## Rb4U3PuS12 (rubidium uranium plutonium sulfide) [Im-3m, No. 229]
r2SCAN+rVV10 results
energy above the convex hull: 38 meV/atom
crystal binding energy relative to isolated atoms: 4.69 eV atom⁻¹
calculated density: 5.02 g/cm^3
formation energy with SOC: -1.614 eV atom⁻¹

## Ni14GaSn [P4/mmm]
r2SCAN meta-GGA results
D(EF) with spin-orbit interaction: 1.09 per eV per atom